First-principles data

crystal	symmetry	system	method	result
Ca2VO4Cl	Pbcm	Vac_Ca, Wyckoff 4d, x = 0.36, y = 0.53, z = 0.25, most favourable chemical potentials for this defect	r²SCAN with HSE06 band edges	formation energy with Fermi level at valence band top (charge +2) 2.66 eV; formation energy with Fermi level at valence band top (charge -1) 4.89 eV; formation energy with Fermi level at valence band top (charge -2) 6.85 eV
C8H16N6NiO4	P21/c	-	r²SCAN+rVV10	electrons per atom (filled shells, Ni 3d) 8.5; band centre from the valence band top (filled shells, Ni 3d) -1.33 eV; electrons per atom (filled shells, C 2p) 2.3; band centre from the valence band top (filled shells, C 2p) -6.88 eV; electrons per atom (filled shells, O 2p) 4.1; band centre from the valence band top (filled shells, O 2p) -5.78 eV